DFT results

Formula & Symmetry & System & Method & Remark & Result & expt. \\
\hline
NW & P6$_3$mc, hexagonal & +3% (0001) biaxial strain, out-of-plane dimension fixed & r²SCAN & - & DOS within ~0.2 eV of E$_F$ 0.759 states/eV per atom; mean Fermi velocity ⟨v$_F$⟩ 3.599 10⁵ m/s; strain energy E$_s$ 38.67 meV per atom; half-trace of the in-plane stress tensor (compression negative) 16.55 GPa & - \\
AsMoSi & P4/nmm, tetragonal & - & r²SCAN & - & DOS within ~0.2 eV of E$_F$ 0.538 states/eV per atom; isotropically averaged Drude plasma energy 4.154 eV; ħω_p,ab 4.345 eV; Drude plasma energy ħω_p along the c axis 3.744 eV; product of resistivity and electron mean free path, averaged over directions 12.70 10⁻¹⁶ Ω m²; bulk resistivity × MFP, basal plane 11.79 10⁻¹⁶ Ω m² & - \\
S$_2$Ta & - & two-dimensional structure, 180°-twisted bilayer, S-on-Ta stacking & rev-vdW-DF2 & - & DOS within ~0.2 eV of E$_F$ 0.756 states/eV per atom; binding energy per unit area between the two layers 0.393 J/m2 & - \\
AuHf$_2$ & I4/mmm, tetragonal & - & PBE & - & DOS within ~0.2 eV of E$_F$ 0.363 states/eV per atom; mean Fermi velocity ⟨v$_F$⟩ 4.852 10⁵ m/s & - \\
AsCuLi$_2$ & P6$_3$/mmc, hexagonal & fixed Li$_2$CuP cell & LDA & - & DOS within ~0.2 eV of E$_F$ 0.087 states/eV per atom & - \\
CsCl-type SbIn & Pm-3m & - & r²SCAN & - & DOS within ~0.2 eV of E$_F$ 0.547 states/eV per atom; mean Fermi velocity ⟨v$_F$⟩ 11.73 10⁵ m/s; isotropically averaged Drude plasma energy 9.884 eV; product of resistivity and electron mean free path, averaged over directions 6.885 10⁻¹⁶ Ω m² & - \\
In$_3$La & Pm$\bar{3}$m, cubic & - & PBEsol & - & DOS within ~0.2 eV of E$_F$ 0.566 states/eV per atom; mean Fermi velocity ⟨v$_F$⟩ 4.615 10⁵ m/s & - \\
CoF$_6$K$_3$ & Fm$\bar{3}$m, cubic & ε$_{biax}$ = +3% in the (001) plane & PBEsol & - & DOS within ~0.2 eV of E$_F$ 0.704 states/eV per atom; spin polarisation of the electronic states near the Fermi level -99.99 %; maximum local spin moment 3.102 Bohr magnetons; strain energy E$_s$ 5.463 meV per atom; half-trace of the in-plane stress tensor (compression negative) 2.281 GPa & - \\
hcp Sn & P6$_3$/mmc, hexagonal & - & PBE+D3(BJ) & - & DOS within ~0.2 eV of E$_F$ 0.517 states/eV per atom; isotropically averaged Drude plasma energy 10.29 eV; ħω_p,ab 10.23 eV; Drude plasma energy ħω_p along the c axis 10.42 eV; product of resistivity and electron mean free path, averaged over directions 6.848 10⁻¹⁶ Ω m²; bulk resistivity × MFP, basal plane 6.944 10⁻¹⁶ Ω m² & - \\
L12 Ag$_3$In & - & under 5 GPa & r²SCAN+D3(BJ) & doubtful & DOS within ~0.2 eV of E$_F$ 0.270 states/eV per atom & - \\
face-centered tetragonal In & - & (100) surface, d$_{slab}$ = 16.8 Å & PBEsol & - & DOS within ~0.2 eV of E$_F$ 0.401 states/eV per atom & - \\
Ag$_3$In$_4$Sn & Pm, monoclinic & +2% strain along the [001] axis, no transverse cell relaxation & LDA & - & DOS within ~0.2 eV of E$_F$ 0.359 states/eV per atom; σ$_{uniaxial}$ (tensile > 0) 1.258 GPa & - \\
AlC$_2$W & P$\bar{6}$m2, hexagonal & - & r²SCAN & - & DOS within ~0.2 eV of E$_F$ 0.226 states/eV per atom; mean Fermi velocity ⟨v$_F$⟩ 8.270 10⁵ m/s & - \\
rocksalt CTi & - & under 12 GPa & PBE & - & DOS within ~0.2 eV of E$_F$ 0.147 states/eV per atom; arithmetic mean of the Voigt and Reuss shear moduli 198.3 GPa; Hill Young's modulus E$_H$ 487.6 GPa; c$_{11}$ 620.3 GPa; c$_{12}$ 140.7 GPa; c$_{44}$ 174.6 GPa & CTi (Fm-3m) at ambient pressure: Young's modulus = 462 GPa (5% porosity), C12 = 110 GPa (single crystal); CTi (NaCl structure, Fm-3m) at ambient pressure: C11 = 500 GPa, C44 = 175 GPa; CTi (cubic, Fm-3m) at ambient pressure: shear modulus = 182 GPa (293 K, polycrystal average from single-crystal data) \\
GaSeTeTl & - & two-dimensional structure & PBE+D3(BJ) & - & DOS within ~0.2 eV of E$_F$ 0.083 states/eV per atom & - \\
B1 LaTe & - & ε$_{biax}$ = -4.5% in the (111) plane & WC & - & DOS within ~0.2 eV of E$_F$ 0.601 states/eV per atom; mean Fermi velocity ⟨v$_F$⟩ 6.860 10⁵ m/s & - \\
rocksalt SeY & Fm$\bar{3}$m, cubic & ε$_{biax}$ = -2.4% in the (001) plane & LDA & - & DOS within ~0.2 eV of E$_F$ 0.447 states/eV per atom; mean Fermi velocity ⟨v$_F$⟩ 8.998 10⁵ m/s; strain energy E$_s$ 22.63 meV per atom; half-trace of the in-plane stress tensor (compression negative) -7.165 GPa & - \\
cubic CNb & - & +2.4% strain along the [110] axis, no transverse cell relaxation & r²SCAN & - & DOS within ~0.2 eV of E$_F$ 0.367 states/eV per atom; mean Fermi velocity ⟨v$_F$⟩ 8.160 10⁵ m/s; isotropically averaged Drude plasma energy 7.519 eV; product of resistivity and electron mean free path, averaged over directions 7.265 10⁻¹⁶ Ω m²; strain energy E$_s$ 11.37 meV per atom; σ$_{uniaxial}$ (tensile > 0) 13.16 GPa & - \\
PdSiW & F$\bar{4}$3m, cubic & - & PW91 & - & DOS within ~0.2 eV of E$_F$ 1.712 states/eV per atom; mean Fermi velocity ⟨v$_F$⟩ 2.299 10⁵ m/s & - \\
AgAlCu$_2$ & P$\bar{6}$m2, hexagonal & fixed AgCu$_2$Sn cell & r²SCAN & - & DOS within ~0.2 eV of E$_F$ 0.344 states/eV per atom; isotropically averaged Drude plasma energy 7.678 eV; ħω_p,ab 7.876 eV; Drude plasma energy ħω_p along the c axis 7.265 eV; product of resistivity and electron mean free path, averaged over directions 9.203 10⁻¹⁶ Ω m²; bulk resistivity × MFP, basal plane 8.822 10⁻¹⁶ Ω m² & - \\
AlNi$_4$Ti & F$\bar{4}$3m, cubic & - & r²SCAN+rVV10 & - & DOS within ~0.2 eV of E$_F$ 0.793 states/eV per atom & - \\
HfN$_2$Zr & P4/mmm, tetragonal & ε$_{biax}$ = +1.6% in the (001) plane & PBEsol & - & DOS within ~0.2 eV of E$_F$ 0.316 states/eV per atom; mean Fermi velocity ⟨v$_F$⟩ 9.939 10⁵ m/s; strain energy E$_s$ 10.75 meV per atom; half-trace of the in-plane stress tensor (compression negative) 9.498 GPa & - \\
Hf2WCN2 & P3m1, no. 156 & on the lattice of Nb2WCN2 & PBEsol & - & DOS within ~0.2 eV of E$_F$ 0.448 states/eV per atom; isotropically averaged Drude plasma energy 4.088 eV; ħω_p,ab 4.757 eV; Drude plasma energy ħω_p along the c axis 2.206 eV; product of resistivity and electron mean free path, averaged over directions 11.66 10⁻¹⁶ Ω m²; bulk resistivity × MFP, basal plane 8.736 10⁻¹⁶ Ω m² & - \\
Ti2CSn & P63/mmc & on the lattice of Ti2CGe & PBE & - & DOS within ~0.2 eV of E$_F$ 0.395 states/eV per atom & - \\